When LaPt2In [Amm2, #38] is calculated with r²SCAN, the energy above hull is 29 meV/atom, the cohesive energy is 5.42 eV/atom, the states at Fermi level is 0.27 per eV per atom, the unenhanced Sommerfeld coefficient is 2.56 mJ/(mol K²), the density is 12.1 g/cm³ and the formation energy with spin-orbit coupling is -0.954 eV/atom.
We ran r²SCAN on Mg2Ti4CN [P-3m1, #164] and found that its energy above hull is 56 meV/atom, its cohesive energy is 5.10 eV/atom, its states at Fermi level is 0.59 per eV per atom, its unenhanced Sommerfeld coefficient is 11.20 mJ/(mol K²) and its density is 3.67 g/cm³.
When La3Ir7Pd2 [R-3m, #166] is calculated with r²SCAN, the energy above hull is 9 meV/atom, the cohesive energy is 6.45 eV/atom, the states at Fermi level is 0.86 per eV per atom, the unenhanced Sommerfeld coefficient is 24.4 mJ/(mol K²), the density is 14.76 g/cm³ and the formation energy with spin-orbit coupling is -0.633 eV/atom.
When Zr3Mn2Ag [P4/mmm, #123] is calculated with r²SCAN, the energy above hull is 91 meV/atom, the cohesive energy is 4.44 eV/atom, the states at Fermi level is 0.73 per eV per atom, the unenhanced Sommerfeld coefficient is 10.26 mJ/(mol K²) and the density is 7.04 g/cm³.
We ran r²SCAN on Ni5Ru [Pmmn, #59] and found that its energy above hull is 60 meV/atom, its cohesive energy is 4.87 eV/atom, its states at Fermi level is 0.79 per eV per atom, its unenhanced Sommerfeld coefficient is 11.16 mJ/(mol K²) and its density is 9.71 g/cm³.
We ran r²SCAN on La2Pt6Al [P-3m1, #164] and found that its energy above hull is 15 meV/atom, its cohesive energy is 6.17 eV/atom, its states at Fermi level is 0.27 per eV per atom, its unenhanced Sommerfeld coefficient is 5.76 mJ/(mol K²), its density is 14.32 g/cm³ and its formation energy with spin-orbit coupling is -1.063 eV/atom.
When TbZn [Pm-3m, #221] is calculated with r²SCAN, the energy above hull is 0.0 meV/atom, the states at Fermi level is 0.98 per eV per atom, the unenhanced Sommerfeld coefficient is 4.62 mJ/(mol K²), the density is 8.25 g/cm³ and the net moment without 4f moments is 0.26 μB per formula unit.
When BaSr2Zn2Si2 [R-3m, #166] is calculated with r²SCAN+rVV10, the energy above hull is 42 meV/atom, the cohesive energy is 3.16 eV/atom, the states at Fermi level is 0.31 per eV per atom, the unenhanced Sommerfeld coefficient is 5.11 mJ/(mol K²) and the density is 3.98 g/cm³.
When BaPa4O10 [I4/mmm, #139] is calculated with r²SCAN, the energy above hull is 12 meV/atom, the cohesive energy is 7.53 eV/atom, the states at Fermi level is 0.30 per eV per atom, the unenhanced Sommerfeld coefficient is 10.6 mJ/(mol K²), the density is 9.53 g/cm³ and the formation energy with spin-orbit coupling is -3.825 eV/atom.
We ran r²SCAN on TiPd2Au3 [P21/m] and found that its energy above hull is 26 meV/atom, its cohesive energy is 4.23 eV/atom, its states at Fermi level is 0.45 per eV per atom, its unenhanced Sommerfeld coefficient is 6.42 mJ/(mol K²), its density is 14.59 g/cm³ and its formation energy with spin-orbit coupling is -0.387 eV/atom.
We ran r²SCAN+U on Cu3Ru4O12 [Im-3] and found that its energy above hull is 0.0 meV/atom, its states at Fermi level is 0.25 per eV per atom, its unenhanced Sommerfeld coefficient is 11.0 mJ/(mol K²) and its density is 6.56 g/cm³.
We ran r²SCAN on Ti2RhPd5 [Pbam, #55] and found that its energy above hull is 5 meV/atom, its cohesive energy is 5.07 eV/atom, its states at Fermi level is 0.45 per eV per atom, its unenhanced Sommerfeld coefficient is 8.48 mJ/(mol K²) and its density is 10.37 g/cm³.
We ran r²SCAN on SrScIrO6 [P312, #149] and found that its energy above hull is 92 meV/atom, its cohesive energy is 5.41 eV/atom, its states at Fermi level is 0.52 per eV per atom, its unenhanced Sommerfeld coefficient is 10.89 mJ/(mol K²), its density is 5.44 g/cm³ and its formation energy with spin-orbit coupling is -2.090 eV/atom.
When Ca3Au2Zn [P4/mmm] is calculated with r²SCAN, the energy above hull is 62 meV/atom, the cohesive energy is 3.04 eV/atom, the states at Fermi level is 0.70 per eV per atom, the unenhanced Sommerfeld coefficient is 9.90 mJ/(mol K²), the density is 6.76 g/cm³ and the formation energy with spin-orbit coupling is -0.620 eV/atom.
When Mo12P7 [P-6] is calculated with r²SCAN, the energy above hull is 83 meV/atom, the cohesive energy is 5.24 eV/atom, the states at Fermi level is 0.55 per eV per atom, the unenhanced Sommerfeld coefficient is 24.5 mJ/(mol K²) and the density is 8.39 g/cm³.
We ran r²SCAN on Mg3IrAg [Cmcm, #63] and found that its energy above hull is 47 meV/atom, its cohesive energy is 3.28 eV/atom, its states at Fermi level is 0.34 per eV per atom, its unenhanced Sommerfeld coefficient is 4.05 mJ/(mol K²), its density is 7.25 g/cm³ and its formation energy with spin-orbit coupling is -0.246 eV/atom.
We ran r²SCAN on Sr2NiIrGa4 [Amm2, #38] and found that its energy above hull is 31 meV/atom, its cohesive energy is 3.89 eV/atom, its states at Fermi level is 0.45 per eV per atom, its unenhanced Sommerfeld coefficient is 8.40 mJ/(mol K²), its density is 7.05 g/cm³ and its formation energy with spin-orbit coupling is -0.544 eV/atom.
When Ac3Cu2RuO9 [C2/m, #12] is calculated with r²SCAN+U, the energy above hull is 14 meV/atom, the states at Fermi level is 0.05 per eV per atom, the unenhanced Sommerfeld coefficient is 1.8 mJ/(mol K²), the density is 9.07 g/cm³ and the formation energy with spin-orbit coupling is -2.408 eV/atom.
We ran r²SCAN on Zr8In2C3N3 [P-3m1] and found that its energy above hull is 31 meV/atom, its cohesive energy is 6.73 eV/atom, its states at Fermi level is 0.25 per eV per atom, its unenhanced Sommerfeld coefficient is 9.3 mJ/(mol K²) and its density is 7.06 g/cm³.
When Co2CuAl3 [P4/mmm, #123] is calculated with r²SCAN, the energy above hull is 7 meV/atom, the cohesive energy is 4.46 eV/atom, the states at Fermi level is 0.24 per eV per atom, the unenhanced Sommerfeld coefficient is 3.42 mJ/(mol K²) and the density is 6.10 g/cm³.
When W5Mo6Cr [Immm, #71] is calculated with r²SCAN, the energy above hull is 54 meV/atom, the cohesive energy is 6.38 eV/atom, the states at Fermi level is 0.53 per eV per atom, the unenhanced Sommerfeld coefficient is 15.0 mJ/(mol K²), the density is 13.83 g/cm³ and the formation energy with spin-orbit coupling is 0.054 eV/atom.
When KV10S16 [P2/c] is calculated with r²SCAN, the energy above hull is 6 meV/atom, the cohesive energy is 4.76 eV/atom, the states at Fermi level is 0.10 per eV per atom, the unenhanced Sommerfeld coefficient is 6.8 mJ/(mol K²) and the density is 3.47 g/cm³.
When Zr4RhCu [Cmmm] is calculated with r²SCAN, the energy above hull is 15 meV/atom, the cohesive energy is 5.71 eV/atom, the states at Fermi level is 0.49 per eV per atom, the unenhanced Sommerfeld coefficient is 6.90 mJ/(mol K²) and the density is 7.62 g/cm³.
We ran r²SCAN on Sc2Pt2Sn [C2/c, #15] and found that its energy above hull is 113 meV/atom, its cohesive energy is 5.61 eV/atom, its states at Fermi level is 0.49 per eV per atom, its unenhanced Sommerfeld coefficient is 5.70 mJ/(mol K²), its density is 10.34 g/cm³ and its formation energy with spin-orbit coupling is -1.061 eV/atom.